Calculated properties

With r2SCAN, we obtain for AsLa3O3 [R-3] an elastic stiffness C15 of -6.2 GPa.

Calculations on Ba2F6Pt [Cmce] with r2SCAN yield an elastic stiffness C11 of 88.7 GPa, an elastic stiffness C12 of 49.6 GPa, an elastic stiffness C13 of 49.4 GPa, an elastic stiffness C22 of 73.5 GPa, an elastic stiffness C23 of 56.3 GPa and an elastic stiffness C33 of 73.7 GPa.

Calculations on AlGaO8P2 [C2] with r2SCAN yield an elastic stiffness C46 of -0.2 GPa.

With r2SCAN, we obtain for In2Si4Sr3 [C2/m] an elastic stiffness C11 of 64.8 GPa, an elastic stiffness C12 of 50.5 GPa, an elastic stiffness C13 of 20.6 GPa, an elastic stiffness C22 of 105 GPa, an elastic stiffness C23 of 22.3 GPa and an elastic stiffness C33 of 100 GPa.